- indium(II) selenide in F-43m: vdW-DF-cx unit cell volume 281.5 Å³, number of atoms in the cell 8
- TiMoCN in P3m1: PET-MAD-S 1.6 (machine-learned potential) unit cell volume 82.20 Å³, number of formula units Z 2
- BaSrZrS4 in I4mm: r²SCAN unit cell volume (14 atoms) 380.4 Å³
- MnIr2Zn in R-3m: r²SCAN unit cell volume (hexagonal axes, Z = 3) 163.8 Å³, volume per atom 13.65 Å³